r²SCAN predicts that In3Sr [Cmcm, orthorhombic] has a D(EF) of 0.44 per eV per atom.